DFT results

Compound; Space group; Case; Method; Remark; Result
Ag2SiP2; I-42d, No. 122; hole carriers; r2SCAN + spin-orbit coupling; The undoped crystal's own electrons and holes change the coefficient by 10 μV/K or more up to 10¹⁸ per cm³ at 600 K and up to 10¹⁹ at 900 K, and the second set's often at heavier doping and lower temperature too. Those values, of which some even have their sign reversed, hang on the gap, and on giving electrons and holes the same relaxation time. r2SCAN usually makes a gap too narrow. HSE06 gives these bands a gap of 0.62 eV; "maximum power factor per unit relaxation time (PF/τ) for Seebeck magnitudes ≥ 100 μV/K at room temperature 2.2 ×10¹⁰ W/(m K² s); maximum power factor per unit relaxation time (PF/τ) for Seebeck magnitudes ≥ 100 μV/K at 600 K 7.2 ×10¹⁰ W/(m K² s)"
InPbBr3; P21/m, No. 11; -; r2SCAN+rVV10; -; "vibrational Helmholtz energy A_vib at 50 K 10 meV atom⁻¹; vibrational Helmholtz energy A_vib at 100 K -2 meV atom⁻¹; vibrational Helmholtz energy A_vib at 200 K -43 meV atom⁻¹; vibrational Helmholtz energy A_vib at 298 K -95 meV atom⁻¹; vibrational Helmholtz energy A_vib at 600 K -300 meV atom⁻¹; vibrational Helmholtz energy A_vib at 1000 K -632 meV atom⁻¹"
hexagonal dicobalt germanide; -; -; PBEsol; -; min. optical phonon freq. at Γ (imag. as negative) 77.19 1/cm
copper(I) tetracyanoborate; P-43m, No. 215; -4.5% uniaxial strain along [001]; HSEsol; -; calculated E_gap 4.79 eV
PdLa2CaO6; P21/c, No. 14; hole carriers; HSE06 + spin-orbit coupling; -; "peak τ-scaled power factor σS²/τ at room temperature 12 ×10¹⁰ W/(m K² s); peak τ-scaled power factor σS²/τ at 600 K 16 ×10¹⁰ W/(m K² s); peak τ-scaled power factor σS²/τ at 900 K 16 ×10¹⁰ W/(m K² s)"
magnesium orthotellurate; P21/c, No. 14; -; r2SCAN; -; cell volume per atom 10.3 Å³ per atom
Fe6PtPd; P-6m2, No. 187; -; HSEsol; -; calculated E_gap 0.00 eV
FeBa3Sb2O6; P-3m1, No. 164; -; PBEsol; -; magnetic moment 0.35 μB/atom
Sn4CuAg4Au; Pm, No. 6; at 1 GPa; PET-OMat-S (machine-learned potential); -; cell volume per atom 21.7 Å³ per atom
CdPb3I2Cl6; C2/m, No. 12; -; r2SCAN+rVV10; -; "number of 6s electrons per lead atom in filled states 2.0; band center ε_6s − E_VBM of occupied Pb states -6.57 eV; number of 6p electrons per lead atom in filled states 1.4; number of 4d electrons per cadmium atom in filled states 10; band center ε_4d − E_VBM of occupied Cd states -7.55 eV; number of 5p electrons per iodine atom in filled states 5.2"
P; P-3m1; at 300 K; r2SCAN+rVV10; -; "frequency below which phonons contribute 50% of κL 124 1/cm; frequency below which phonons contribute 90% of κL 183 1/cm"
GaIn3P3Sb; Cm, No. 8; -; r2SCAN; -; cell volume per atom 26.4 Å³ per atom
C15H18O5S2; Cc, No. 9; -; r2SCAN+rVV10; -; splitting of the top two valence bands 0.00 eV
In3CuCa; Pnma, No. 62; -; r2SCAN; -; ρλ figure of merit along the worst transport axis 61.9 ×10⁻¹⁶ Ω m²
CH5FO4PSc; P212121; -; r2SCAN+rVV10; -; "r.m.s. amplitude of vibration of oxygen parallel to the a axis at 298 K 0.139 angstrom; √⟨u_b²⟩ of O at 298 K 0.129 angstrom; √⟨u_c²⟩ of O at 298 K 0.123 angstrom; r.m.s. amplitude of vibration of fluorine parallel to the a axis at 298 K 0.083 angstrom; √⟨u_b²⟩ of F at 298 K 0.148 angstrom; √⟨u_c²⟩ of F at 298 K 0.120 angstrom"
2H-cadmium diiodide; -; 2D sheet, 2 layers; PBE0@PBE; -; surface electron affinity 3.27 eV
protactinium metal; I4/mmm, No. 139; -; r2SCAN; -; "C11 144 GPa; C12 117 GPa; C13 37.7 GPa; C33 231 GPa; C44 70.0 GPa; C66 39.4 GPa"
MoMnBaO6; P312, No. 149; -; r2SCAN+U; has imaginary modes; "most negative vibrational frequency of the lattice -14 1/cm; upper limit of the phonon spectrum 768 1/cm"
Fe5Co2; R-3m; -; r2SCAN; -; cell volume per atom 11.5 Å³ per atom
HfTi2GeO8; Immm; -; PBEsol; without LO-TO splitting; highest-frequency Γ mode without LO–TO splitting 813 1/cm
zirconium(IV) silicate; I41/amd, No. 141; niobium atom occupying a zirconium lattice site; r2SCAN with HSE06 band edges; -; "no. of unpaired e⁻ (charge +1) 0.00; no. of unpaired e⁻ (charge 0) 1; no. of unpaired e⁻ (charge -1) 0.00"
La4N2Te2Se; C2/m, No. 12; -; r2SCAN+rVV10; -; "average QTAIM charge of La 1.80 e; average QTAIM charge of N -1.67 e; average QTAIM charge of Te -1.28 e; average QTAIM charge of Se -1.29 e"
Ca5GeSi2; I4/mcm, No. 140; -; r2SCAN; -; "dNN(Si–Si) 2.43 angstrom; distance between the nearest calcium and silicon atoms 3.04 angstrom; distance between the nearest calcium and germanium atoms 3.25 angstrom"
lead(II) zirconate; Amm2, No. 38; -; HSE06; -; calculated E_gap 3.69 eV
Ga4Mn4WCr3Mo4; P-43m, No. 215; -; PBEsol; -; formation enthalpy 0.04 eV atom⁻¹
HfCuTlTe2Se; Cmcm, No. 63; -; r2SCAN+rVV10; -; "number of 5s electrons per tellurium atom in filled states 1.7; band center ε_5s − E_VBM of occupied Te states -11.51 eV; number of 5p electrons per tellurium atom in filled states 4.5; band center ε_5p − E_VBM of occupied Te states -2.95 eV; number of 4p electrons per selenium atom in filled states 4.7; band center ε_4p − E_VBM of occupied Se states -3.82 eV"
SrMg2Ir2B; P4/mmm; -; r2SCAN; -; "electric field gradient Vzz at Sr -3.19 ×10²¹ V/m²; asymmetry parameter η of the Sr EFG tensor 0.00; absolute value of the nuclear quadrupole coupling constant of strontium 23.6 MHz; highest nuclear quadrupole resonance frequency of strontium 3.93 MHz; electric field gradient Vzz at Mg -1.58 ×10²¹ V/m²; asymmetry parameter η of the Mg EFG tensor 0.00"
Zn3P2S8; P-4n2; (111) surface; r2SCAN; -; surface IP 6.09 eV
BeCdS2; Pmc21, No. 26; -; r2SCAN; -; "electric field gradient Vzz at Cd -5.58 ×10²¹ V/m²; asymmetry parameter η of the Cd EFG tensor 0.43; electric field gradient Vzz at Be -0.109 ×10²¹ V/m²; asymmetry parameter η of the Be EFG tensor 0.74; absolute value of the nuclear quadrupole coupling constant of beryllium 0.139 MHz; highest nuclear quadrupole resonance frequency of beryllium 0.075 MHz"
Rh3Er2Si; R-3m, No. 166; -; r2SCAN; metallic, and in good metals electrons carry most of the heat; "electronic thermal conductivity κe at room temperature estimated using the Wiedemann-Franz law 29 W/(m K); B/G ratio 2.58; longitudinal sound velocity vL 4.69 km s⁻¹; transverse elastic wave velocity vt 2.37 km s⁻¹; average acoustic velocity 2.66 km s⁻¹; θ_Debye 309 K; minimal lattice thermal conductivity (k_min) 0.80 W/(m K)"
tetragonal SnF4 (001) with a cubic Pd3Sn (100) overlayer; -; -; r2SCAN+rVV10; -; "d_min (film–substrate) 2.36 angstrom; interface dipole potential step ΔV -2.80 eV"
PbSbO2Br; Cmcm, No. 63; -; r2SCAN; -; formation enthalpy -1.35 eV atom⁻¹